alpha-tellurium dioxide (space group P41212, No. 92) (at 300 K) was studied in r2SCAN, where its wavenumber below which vibrational modes carry 50% of the heat current equals 49 cm⁻¹ and its wavenumber below which vibrational modes carry 90% of the heat current equals 242 cm⁻¹.
P2Pd3S2Se6 (space group P-3m1, No. 164) (at 600 K) was studied in r2SCAN+rVV10, where its wavenumber below which vibrational modes carry 50% of the heat current equals 25 cm⁻¹ and its wavenumber below which vibrational modes carry 90% of the heat current equals 84 cm⁻¹.
ordered Mg0.5Zn0.5S (space group Cm, No. 8) (at 600 K) was studied in r2SCAN, where its wavenumber below which vibrational modes carry 50% of the heat current equals 48 cm⁻¹ and its wavenumber below which vibrational modes carry 90% of the heat current equals 128 cm⁻¹.
lithium peroxide (space group P-6m2, No. 187) (at 300 K) was studied in r2SCAN, where its wavenumber below which vibrational modes carry 50% of the heat current equals 158 cm⁻¹ and its wavenumber below which vibrational modes carry 90% of the heat current equals 319 cm⁻¹.
Nb3S4 (space group P63/m, No. 176) (at 600 K) was studied in r2SCAN, where its wavenumber below which vibrational modes carry 50% of the heat current equals 79 cm⁻¹ and its wavenumber below which vibrational modes carry 90% of the heat current equals 143 cm⁻¹.
β-B4NiO7 (at 600 K) was studied in r2SCAN+U, where its wavenumber below which vibrational modes carry 50% of the heat current equals 123 cm⁻¹ and its wavenumber below which vibrational modes carry 90% of the heat current equals 471 cm⁻¹.
Al2O7Rb2Sb2 (space group P-3m1, No. 164) (at 300 K) was studied in r2SCAN, where its wavenumber below which vibrational modes carry 50% of the heat current equals 55 cm⁻¹ and its wavenumber below which vibrational modes carry 90% of the heat current equals 146 cm⁻¹.
2H-germanium (at 600 K) was studied in r2SCAN, where its wavenumber below which vibrational modes carry 50% of the heat current equals 62 cm⁻¹ and its wavenumber below which vibrational modes carry 90% of the heat current equals 143 cm⁻¹.
Within r2SCAN+rVV10, InSb-IV (space group Cmcm) (at 300 K) is found to have a wavenumber below which vibrational modes carry 50% of the heat current of 46 cm⁻¹ and a wavenumber below which vibrational modes carry 90% of the heat current of 91 cm⁻¹.
Within r2SCAN+rVV10, BaCa2Se3 (space group P-3m1, No. 164) (at 600 K) is found to have a wavenumber below which vibrational modes carry 50% of the heat current of 61 cm⁻¹ and a wavenumber below which vibrational modes carry 90% of the heat current of 119 cm⁻¹.
Within r2SCAN+rVV10, Bi2Pb2Te5 (space group P-3m1, No. 164) (at 300 K) is found to have a wavenumber below which vibrational modes carry 50% of the heat current of 31 cm⁻¹ and a wavenumber below which vibrational modes carry 90% of the heat current of 53 cm⁻¹.
Ba3O18P4V2 (space group P-1, No. 2) (at 300 K) was studied in r2SCAN, where its wavenumber below which vibrational modes carry 50% of the heat current equals 63 cm⁻¹ and its wavenumber below which vibrational modes carry 90% of the heat current equals 410 cm⁻¹.
Ag2CdSnTe4 (space group I-42m, No. 121) (at 300 K) was studied in r2SCAN+rVV10, where its wavenumber below which vibrational modes carry 50% of the heat current equals 21 cm⁻¹ and its wavenumber below which vibrational modes carry 90% of the heat current equals 73 cm⁻¹.
AlBa2LiS4 (space group P21/m, No. 11) (at 300 K) was studied in r2SCAN+rVV10, where its wavenumber below which vibrational modes carry 50% of the heat current equals 37 cm⁻¹ and its wavenumber below which vibrational modes carry 90% of the heat current equals 203 cm⁻¹.
BiCu2O2(AsO4) (space group Pnma) (at 300 K) was studied in r2SCAN, where its wavenumber below which vibrational modes carry 50% of the heat current equals 50 cm⁻¹ and its wavenumber below which vibrational modes carry 90% of the heat current equals 226 cm⁻¹.
Within r2SCAN+U, magnesium ferrite (space group Cmcm, No. 63) (at 300 K) is found to have a wavenumber below which vibrational modes carry 50% of the heat current of 89 cm⁻¹ and a wavenumber below which vibrational modes carry 90% of the heat current of 290 cm⁻¹.
Within r2SCAN, double perovskite Ba2O6RuTm (at 300 K) is found to have a wavenumber below which vibrational modes carry 50% of the heat current of 83 cm⁻¹ and a wavenumber below which vibrational modes carry 90% of the heat current of 175 cm⁻¹.
hP12-tungsten diboride (space group P63/mmc, No. 194) (at 300 K) was studied in r2SCAN, where its wavenumber below which vibrational modes carry 50% of the heat current equals 110 cm⁻¹ and its wavenumber below which vibrational modes carry 90% of the heat current equals 164 cm⁻¹.
GeOSe2Sr (space group P212121, No. 19) (at 600 K) was studied in r2SCAN, where its wavenumber below which vibrational modes carry 50% of the heat current equals 33 cm⁻¹ and its wavenumber below which vibrational modes carry 90% of the heat current equals 228 cm⁻¹.
orthorhombic Pt3Si (at 300 K) was studied in r2SCAN, where its wavenumber below which vibrational modes carry 50% of the heat current equals 46 cm⁻¹ and its wavenumber below which vibrational modes carry 90% of the heat current equals 125 cm⁻¹.
Within r2SCAN, ordered Ge0.75Si0.25O2 (space group P3221, No. 154) (at 300 K) is found to have a wavenumber below which vibrational modes carry 50% of the heat current of 49 cm⁻¹ and a wavenumber below which vibrational modes carry 90% of the heat current of 145 cm⁻¹.
AgIn3As2S2 (space group P-4m2) (at 300 K) was studied in r2SCAN+rVV10, where its wavenumber below which vibrational modes carry 50% of the heat current equals 49 cm⁻¹ and its wavenumber below which vibrational modes carry 90% of the heat current equals 124 cm⁻¹.
CaMn8S16 (space group P-3m1, No. 164) (at 600 K) was studied in r2SCAN+rVV10, where its wavenumber below which vibrational modes carry 50% of the heat current equals 73 cm⁻¹ and its wavenumber below which vibrational modes carry 90% of the heat current equals 165 cm⁻¹.
AlLa3Se7V (space group P63, No. 173) (at 600 K) was studied in r2SCAN+rVV10, where its wavenumber below which vibrational modes carry 50% of the heat current equals 32 cm⁻¹ and its wavenumber below which vibrational modes carry 90% of the heat current equals 102 cm⁻¹.